compound	space group	method	remark	result
epsilon-lutetium sulfide	-	SevenNet-0 (machine-learned potential)	-	unit cell volume (hexagonal axes) 716.8 Å³; number of atoms in the cell 30; volume per atom 23.89 Å³
gallium antimonide (GaSb)	#136	SOGGA	-	unit cell volume 239.0 Å³; number of atoms in the cell 8
manganese niobium oxide (MnNbO<sub>4</sub>)	#119	PET-OMat-S (machine-learned potential)	doubtful: it relaxed to a cell whose proportions differ from the given one's by over 8%	unit cell volume (12 atoms) 155.7 Å³
NaBaSF	#129	HSE06 hybrid DFT	-	unit cell volume 180.8 Å³; number of atoms in the cell 8